r2SCAN run on Nb3Mn3C (space group I4_1md, tetragonal) finished: resistivity times mean free path along worst axis = 58.4 ×10⁻¹⁶ Ω m², spin polarisation of current = 19 %